| compound | symmetry | system | method | remark | result |
|---|---|---|---|---|---|
| SrGe2I6 | C2/m | - | r2SCAN meta-GGA | - | calculated smallest direct gap 2.649 eV |
| Ge7Se6Te | C2/m | at 1.5 GPa | GAM | - | volume 25.8 Å³/atom |
| Zn2SSe | P3m1 | +1.5% [0001] uniaxial strain | Stillinger-Weber (force field) | - | energy relative to the unstrained cell 1.697 meV/atom; uniaxial stress, positive in tension 1.763 GPa |
| Li5MnN4 | Pmmn | - | r2SCAN meta-GGA | - | distance to the next valence band 0.13 eV |
| Sc2NbRu5Si2 | P4/mbm | - | r2SCAN meta-GGA | - | reflectance (450 nm) 53 %; reflectance (550 nm) 55 %; reflectance (633 nm) 51 %; reflectance (650 nm) 50 % |
| Ba2SrSeO6 | Fm-3m | (110) surface plane, 11.8-Å-thick slab | r²SCAN+SOC | doubtful: it includes the strain energy of another functional's geometry | surface energy 1.20 J/m2 |
| MnH2P4O12 | P21/c | - | r²SCAN+U | - | net moment 0.00 μB/atom |
| Ca2Pd3CuGa4 | P-4m2 | - | r2SCAN meta-GGA | metallic, and in good metals electrons carry most of the heat | bulk over shear modulus 5.35; longitudinal sound speed 4.13 km/s; transverse sound speed 1.60 km/s; mean sound speed 1.81 km/s; Debye temperature 204 K; minimum lattice thermal conductivity 0.58 W/(m K) |